With r2SCAN, we obtain for NaLa3I4 in P-3m1 a total magnetic moment per formula unit of 0.00 μB.
With r2SCAN+rVV10, we obtain for TlSe2 in I4/mcm a net moment per formula unit of 0.00 μB.